First-principles data

Q: What does r2SCAN give for LaGd₃V₄O₁₆ (space group C222)?
A: The hole mass (along b) is 3.5 m_e, the hole mass (along c) is 4.1 m_e and the hole mass (along a) is 7.5 m_e.

Q: What does r2SCAN+rVV10 give for CePuH₂Cl₄ (space group P-6m2)?
A: The hole mass (in the ab plane) is 28 m_e.